Computed values

With DFT (r2SCAN), we obtain for AgTi₄ (I4/mmm) a cell volume V (Z = 2) of 171.9 Å³.

With MACE-MPA-0 (machine-learned potential), we obtain for MgAc2O4 (I4/mmm) a unit-cell volume (Z = 2) of 208.4 Å³.

Calculations on InAs (I-42d) with DFT (PBE) yield a volume of the unit cell (16 atoms) of 392.8 Å³.

With DFT (PBEsol), we obtain for Pd₂ThSi₂ (I4/mmm) a conventional cell volume (10 atoms) of 174.5 Å³.

Calculations on In₂CuSbSe₂ (I-4m2) with DFT (r2SCAN) yield a unit cell volume of 335.5 Å³, a number of atoms in the cell of 12 and a volume per atom of 27.96 Å³.

With MS-B86bl, we obtain for CaIn2Te4 (I422) a unit cell volume (14 atoms) of 489.6 Å³.

With SevenNet-l3i5 (machine-learned potential), we obtain for fluorite-type In₂Pt a unit-cell volume (Z = 4) of 272.6 Å³.

With DFT (r2SCAN), we obtain for GaZn₂IrSc₄ (R-3m) a volume of the unit cell (hexagonal axes) of 429.4 Å³, a number of atoms in the cell of 24 and a volume per atom of 17.89 Å³.